Calculated properties

With r²SCAN, we obtain for the (01-15) surface of La2Ni2Se (R-3m) a r²SCAN adsorption energy E_ads of molecularly adsorbed N2 of -0.86 eV.
With r²SCAN, we obtain for the (001) surface of Ba3Al2Si2 (Immm) a r²SCAN adsorption energy E_ads of molecularly adsorbed N2 of -0.32 eV.